Task: estimate the DFT-PBEsol result for YGaCO (space group P63mc).
Answer: refractive index at 193 nm 2.273, extinction coefficient at 193 nm 1.854, long-wavelength refractive index (mean over directions) 2.804 and birefringence (extraordinary less ordinary index) -0.360